Simulation summary

Calculations on trigonal B2NAs (P3m1) with rev-vdW-DF2 yield a volume of the conventional unit cell of 96.89 Å³ and a number of formula units Z of 2.
Calculations on rock-salt chromium monocarbide with r2SCAN yield a unit cell volume of 70.87 Å³, a number of atoms in the cell of 8 and a volume per atom of 8.859 Å³.
With LDA, we obtain for orthorhombic TiTaGe2 (Amm2) a cell volume V of 125.8 Å³, a number of atoms in the cell of 8 and a volume per atom of 15.73 Å³.